GLLB-SC run on Be2Zn2S3Se in P3m1 (remark: doubtful) finished: electron effective mass m* = 0.40 m_0
r2SCAN+D3(BJ)-ATM+SOC run on Sr4SSe3 in P2/c (remark: doubtful) finished: electron effective mass m* = 0.40 m_0
r²SCAN run on Cs2Zn3SiP4 in C222 finished: electron effective mass m* = 0.29 m_0
r²SCAN run on neodymium(III) formate in R3m finished: electron effective mass m* = 1.40 m_0